1. MgZn3Se4 in Cm, Cm configuration, 46% heteroatomic pairs: PET-OMAD-S (machine-learned potential) ΔE relative to the Cm ordered structure (42% unlike pairs) -1.491 meV atom⁻¹